Compound & Symmetry & Case & Theory & Result \\
\hline
rhombohedral MgHf$_3$Rh$_4$ & R-3m & - & r²SCAN & product of resistivity and electron mean free path along the least favourable axis 10.0 ×10⁻¹⁶ Ω m² \\
tetragonal FePtAl$_2$ & P4/mmm & - & GGA-PBEsol & N(E) within ~0.2 eV of E$_F$ 0.252 states/eV per atom; average Fermi velocity 5.107 10⁵ m/s; arithmetic mean of the Voigt and Reuss shear moduli 93.74 GPa; aggregate Young's modulus Y (VRH) 243.4 GPa; stiffness matrix element C11 268.8 GPa; stiffness matrix element C12 177.4 GPa \\
quartz-type GeO$_2$ & - & (10-10) facet, terminated by Ge over O, from the bulk band edges & HSE & surface electron affinity χ 5.55 eV \\
hexagonal Hf$_6$RuSi$_2$ & P-62m & - & r²SCAN & energy width ΔE of the hyperbolic window 0.00 eV; mean imaginary dielectric constant ε₂ due to interband transitions at wavelengths of 800 to 2500 nm 39 \\